Compound; Space group; Theory; Result
ZnSn2PbS4; Cm; MACE-MPA-0 (machine-learned potential); "volume of the conventional unit cell 414.6 Å³; number of atoms in the cell 16; volume per atom 25.91 Å³"
BaIn2Si2; P4mm; DFT-PBEsol; "volume of the conventional unit cell 154.3 Å³; number of formula units Z 1"
SnGeO4; P-421m; PET-OMAD-S (machine-learned potential); "volume of the conventional unit cell 129.1 Å³; number of atoms in the cell 12; volume per atom 10.76 Å³"
SnCuPt4; C2/m; DFT-PBEsol; "volume of the conventional unit cell 183.9 Å³; number of atoms in the cell 12"